Calculated properties

We ran DFT (PBEsol) on EuOH (R-3m, rhombohedral) ((0001) biaxial strain, ε_∥ = -4.5%, ε_⊥ = 0) and found that its largest local spin magnetic moment μ_spin is 6.016 μB, its total energy per atom referenced to zero strain is 49.92 meV atom⁻¹ and its average in-plane normal stress (+ tensile, − compressive) is -15.02 GPa. We ran r²SCAN+rVV10 with HSE06 band edges on a RbHoS2(10-14)/PbS(110) junction (remark: 4f levels left out) and found that its ΔE_v (RbHoS2 relative to PbS) is -1.27 eV and its ΔE_c (RbHoS2 relative to PbS) is 1.44 eV. We ran DFT (PBEsol) on TiAuAgCs2S4 (C222, orthorhombic) (at 1.5 GPa) and found that its static dielectric constant ε_0 is 9. We ran HSE06 hybrid DFT on B in place of Ge or Si at the interface of Si0.5Ge0.5 on Si(110) (1.19×10¹⁴ per cm²) (remark: the alloy is an ordered stand-in) and found that its energy of segregation from the silicon interior to the interface is -0.25 eV, its interfacial segregation energy relative to bulk Si0.5Ge0.5 is 0.09 eV and its site energy inside Si0.5Ge0.5 with respect to that inside Si is -0.34 eV.